* NaScP2S6 (space group P-31c): r²SCAN theoretical electronic band gap 2.76 eV
* rubidium europium bromide RbEuBr3 (space group I4/mcm): r2SCAN+rVV10 NN Eu–Br separation 2.96 Å, NN Rb–Br separation 3.53 Å
* hafnium platinum arsenide Hf3Pt3As4 (space group I-43d): r²SCAN energy above the convex hull 102 meV/atom, cohesive energy 5.67 eV per atom, theoretical density 12.9 g/cm3, DFT+SOC formation energy -0.898 eV per atom
* gallium aluminum phosphide GaAl4P5 (space group I-4): r²SCAN (remark: doubtful) effective mass of electrons 0.33 m₀
* MnPdAsO6 (space group C2/c), T = 300 K: r2SCAN+U frequency at which the normalised accumulated lattice thermal conductivity reaches 50% 93 cm^-1, frequency at which the normalised accumulated lattice thermal conductivity reaches 90% 203 cm^-1
* Cu2Al intermetallic (space group Cmcm): PET-OMat-S (machine-learned potential) volume 12.6 A^3/atom
* film of BaMoO3 (111) [Pm-3m] on MgGeN2 (010) [Pna21]: r2SCAN+rVV10 with HSE06 band edges (remark: this method failed a lab check: a barrier's change between two metals on one substrate) n-type SBH 1.65 eV, p-type SBH 2.52 eV
* La2Sc2HfZrPt4 (space group C222), +4.5% shear strain between [100] and [001]: PBEsol DOS near EF (about ±0.2 eV) 0.833 states/eV per atom, E(ε) − E(0) 7.059 meV/atom, shear component of the stress tensor 2.208 GPa
* amorphous O0.6667Hf0.1667Si0.1667, titanium atom occupying a hafnium site, averaged over sites: HSE06 (remark: this method failed its lab check; a learned potential made the glass) E(+1/0) - E_VBM 0.60 eV, E_CBM - E(+1/0) 5.34 eV, E(0/-1) - E_VBM 3.81 eV, E_CBM - E(0/-1) 2.13 eV, E(-1/-2) - E_VBM 5.59 eV, E_CBM - E(-1/-2) 0.35 eV
* zinc vanadium oxide ZnV3O8 (space group Iba2): r2SCAN+U mean Bader charge on zinc atoms 1.46 e, mean Bader charge on vanadium atoms 2.28 e, mean Bader charge on oxygen atoms -1.04 e
* La3CoBi intermetallic (space group Pnma): r2SCAN+rVV10 magnitude of ms(Co) with SOC 0.14 μ_B
* Bi2Cu2O2TeSe (space group P4mm): r2SCAN + spin-orbit coupling (remark: The undoped crystal's own electrons and holes change the coefficient by 10 μV/K or more up to 10²⁰ per cm³ at 300 K, up to 10²⁰ at 600 K and up to 10²¹ at 900 K, and the second set's often at heavier doping and lower temperature too. Those values, of which some even have their sign reversed, hang on the gap, and on giving electrons and holes the same relaxation time. r2SCAN can close a real gap. HSE06 gives these bands a gap of 0.24 eV) undoped electrical conductivity over relaxation time at 300 K 2.7 ×10¹⁸ per Ω m s, undoped electrical conductivity over relaxation time at 600 K 7.7 ×10¹⁸ per Ω m s, undoped electrical conductivity over relaxation time at 900 K 14 ×10¹⁸ per Ω m s
* NpSb2O6 (space group C2/m): r2SCAN+rVV10 300 K effective density of valence-band states NV 3.8e+19 per cm³, energy offset ΔE to the next same-spin valence band 0.25 eV
* calcium magnesium selenide Ca5MgSe6 (space group C2/m): HSE06 theoretical electronic band gap 3.08 eV
* KLiNp2Br8 (space group P-1): r2SCAN+rVV10 electron m* at 2° relative to the c axis 12 m₀
* ZnIn2GeN4 (space group I-42m), silver atom occupying a zinc lattice site, 1 out of 4: r²SCAN cell parameter a 4.846 Å, lattice parameter c 9.264 Å, mean dopant–neighbour distance over the 4 closest atoms 2.235 Å, relative variation of the volume per atom 1.611 %